Simulation summary

r²SCAN gives CdAl2Te4 (space group I-42m, No. 121) a cell volume of 458.9 Å³ and a number of atoms in the cell of 14.
r²SCAN gives CuNi2Co3S8 (space group R3m, No. 160) a cell volume (hexagonal axes) of 620.3 Å³ and a number of atoms in the cell of 42.
r2SCAN+U predicts that Mn2Fe5O12 (space group P1) has a cell volume of 188.1 Å³, a number of atoms in the cell of 19 and a volume per atom of 9.900 Å³.
r²SCAN gives NaBi2OsO6 (space group R3, No. 146) a cell volume (hexagonal axes, Z = 3) of 411.9 Å³.
LAK predicts that KSbSe2 (space group P4/mbm, No. 127) has a cell volume (Z = 2) of 247.2 Å³.
r²SCAN predicts that FePdNi (space group P-6m2, No. 187) has a cell volume of 38.06 Å³, a number of formula units Z of 1 and a volume per atom of 12.69 Å³.
GGA-PBEsol gives Zr4CO3 (space group P2/m, No. 10) a cell volume of 96.19 Å³ and a number of formula units Z of 1.
r2SCAN+rVV10 predicts that In2AsP (space group P2/m, No. 10) has a cell volume of 217.0 Å³ and a number of formula units Z of 2.
r²SCAN gives Mo2As2O (space group R-3m, No. 166) a cell volume (hexagonal axes, 15 atoms) of 299.7 Å³ and a volume per atom of 19.98 Å³.
r²SCAN gives TlCuMnS3 (space group P2_1/m, No. 11) a cell volume (Z = 2) of 244.4 Å³.
r²SCAN predicts that Zr3C (space group R3m) has a cell volume (hexagonal axes, Z = 60) of 4572 Å³.
r2SCAN+rVV10 predicts that Ag16ZnGa8Al7Te32 (space group I-4, No. 82) has a cell volume (128 atoms) of 3864 Å³.
GGA-PBEsol predicts that Sc3InS (space group Pm-3m, No. 221) has a cell volume of 107.7 Å³ and a number of formula units Z of 1.
r²SCAN gives MgHg4Se2Te3 (space group R3m, No. 160) a cell volume (hexagonal axes) of 981.6 Å³, a number of atoms in the cell of 30 and a volume per atom of 32.72 Å³.
SCAN gives CsBiS2 (space group R3m, No. 160) a cell volume (hexagonal axes) of 367.4 Å³ and a number of atoms in the cell of 12.
r²SCAN predicts that Hf2TiN2 (space group C2/m, No. 12) has a cell volume of 260.5 Å³, a number of formula units Z of 4 and a volume per atom of 13.02 Å³.